formula; space group; theory; unit cell volume [Å³]; number of formula units Z
CsAuBr₂Cl; #8; PBEsol; 636.9; 4